A strontium vacancy (VSr) in Sr2MgSb2 in #36 (Wyckoff site 4a, x = 0, y = 0.03, z = 0) was studied in hybrid DFT (HSE06) (remark: further charges may be stable), where its trap level E_t − E_v (2+/1-) equals 0.07 eV, its trap depth E_c − E_t (2+/1-) equals 1.30 eV, its trap level E_t − E_v (1-/2-) equals 0.18 eV and its trap depth E_c − E_t (1-/2-) equals 1.18 eV. Y2ZrO5 in #62 was studied in DFT (r2SCAN), where its formation enthalpy equals -3.77 eV atom⁻¹. the (110) PtGa surface in #198 was studied in DFT (r2SCAN), where its work function Φ equals 4.80 eV. Within DFT (r2SCAN), Hf3Si2 on Si(001), with segregated Ir is found to have an interfacial energy σ of 0.60 J/m2. Within DFT (r2SCAN), Mg2Sb in #139 is found to have an elastic shear modulus of 21.0 GPa, a modulus of elasticity of 55.4 GPa, a Poisson ratio of 0.32, a calculated density of 4.03 g/cm3, a bulk modulus under hydrostatic loading of 50.1 GPa and a universal anisotropy index A^U of 0.70. Within DFT (r2SCAN), EuAgSeF in #129 is found to have a V_zz at the Ag nucleus of -1.77 ×10²¹ V/m², an Ag-site field-gradient asymmetry parameter of 0.00, a V_zz at the Eu nucleus of 5.95 ×10²¹ V/m², a Eu-site field-gradient asymmetry parameter of 0.00, a modulus of the europium nuclear quadrupole coupling e²Qq/h of 130 MHz and a max. NQR freq. (Eu) of 39.0 MHz. Within DFT (r2SCAN), LaRhCuGa2 in #129 is found to have an absorption cross section per unit volume of a small sphere in water from 400 to 700 nm of 23 μm²/μm³ and an absorption cross section per unit volume of a small sphere in water from 700 to 1350 nm of 5.0 μm²/μm³. Within r²SCAN+rVV10, the (01-12) Bi2Se surface in #164 (terminated by Bi over Bi and Se) is found to have an E_surf of 0.55 J/m2. Within r²SCAN+rVV10 shifted to the HSE06 gap, C8H5BrO3 in #14 is found to have a static refractive index n(0) of 1.90, a clamped-ion dielectric permittivity ε(∞) of 3.61, a n at 589 nm of 1.99, a zero-frequency electronic birefringence Δn(0) of 0.256, an optical birefringence at 589 nm of 0.271 and an Abbe number (ν_d) of 10. Within r²SCAN+rVV10, the (011) surface of BiIn2S4 in Imma (ending in half a plane of Bi over In) is found to have an azimuthally averaged tensile surface stress of 1.1 N/m. Within DFT (r2SCAN), MgZn2In in #123 is found to have a V_zz at the Mg nucleus of -0.07 ×10²¹ V/m², a Mg-site field-gradient asymmetry parameter of 0.00, a modulus of the magnesium nuclear quadrupole coupling e²Qq/h of 0.356 MHz, a max. NQR freq. (Mg) of 0.107 MHz, a V_zz at the Zn nucleus of -0.38 ×10²¹ V/m² and a Zn-site field-gradient asymmetry parameter of 0.55. Within r²SCAN+rVV10 shifted to the HSE06 gap, Rb5OIBr2 in #71 is found to have a theoretical excess of the optical onset over the energy gap of 0.82 eV, a direct-transition absorption onset at α = 10 × 10⁴ cm⁻¹ of 5.57 eV, a direct optical absorption coefficient α at λ = 589 nm of 0.093 per μm and an ideal solar conversion efficiency of a 0.5 micron thick PV cell without phonon-assisted absorption of 6.1 %.